Simulation summary

We ran r2SCAN+rVV10 on Ni₁₁Ge₂Se₄ [P4mm, no. 99] and found that its formation energy is -0.29 eV/atom. We ran r2SCAN+rVV10 on CaMgBi intermetallic [I4/mmm, no. 139] and found that its density is 5.43 g/cm³, its energy above competing phases is 22 meV/atom, its cohesive energy is 2.92 eV/atom and its states at Fermi level is 0.19 per eV per atom.